| compound | symmetry | case | theory | result | measured |
|---|---|---|---|---|---|
| strontium titanium lead oxide Sr2TiPbO6 | R-3 | - | r2SCAN meta-GGA | formation energy per atom -2.7 eV/atom | - |
| nickel titanium oxide NiTi2O5 | Cmcm | temp. 300 K | r2SCAN+U | 3rd-order/2nd-order force ratio in percent for thermal displacements with classical statistics 14; % of heat-carrying phonon scattering from 4ph processes 7; tunnelling contribution as a percentage of thermal conductivity 8 | - |
| tungsten vanadium carbide WV3C4 | Amm2 | - | HSE06 hybrid DFT | volume per atom 11 Å³ per atom | - |
| titanium aluminum oxide Ti3AlO | Cmcm | Va(Ti)^0 center (15-fold site), 30-atom supercell, referenced to the pure elements | PET-MAD-S 1.6 (machine-learned potential) | E_f 2.4 eV | - |
| CaPdTe | P63/mmc | - | r2SCAN meta-GGA | abs. cross section per particle volume (small sphere in water, 400–700 nm) 10 μm²/μm³; abs. cross section per particle volume (small sphere in water, 700–1350 nm) 1.4 μm²/μm³ | - |
| rock salt gallium phosphide | - | - | WC | theoretical bandgap 0.0 eV | GaP (F-43m): band gap = 2.26 eV (approximate) |
| Y-Ni-Rh compound Y4Ni3Rh | Pmm2 | - | r2SCAN meta-GGA | elastic stiffness constant C44 41.2 GPa; elastic stiffness constant C55 32.5 GPa; elastic stiffness constant C66 29.1 GPa | - |
| Cs2PdTeS | Imm2 | - | r2SCAN+rVV10 | formation energy per atom -1.0 eV/atom | - |
| Ba-Pd-Au-In compound Ba2Pd3AuIn4 | P-4m2 | - | r2SCAN meta-GGA | real relative permittivity (n² − k²) at 633 nm -14; absorptive part ε2 of the complex permittivity for 633 nm light 14 | - |
| fergusonite lanthanum niobate | C2/c | - | r2SCAN meta-GGA | constant-volume specific heat capacity at 298 K 0.394 J/(g K) | - |
| potassium calcium nickel chloride KCaNiCl6 | C2 | - | r2SCAN+U+rVV10 | avg. Bader vol. (K) 21.8 Å³; avg. Bader vol. (Ca) 13.1 Å³; avg. Bader vol. (Ni) 9.3 Å³; avg. Bader vol. (Cl) 32.4 Å³ | - |
| yttrium rhodium germanide Y2Rh3Ge | R-3m | - | r2SCAN meta-GGA | shear modulus 54.6 GPa; elastic modulus 146 GPa; Poisson's ratio 0.34; mass per unit volume 8.77 g/cm³; hydrostatic bulk modulus 148 GPa; universal anisotropy 1.2 | - |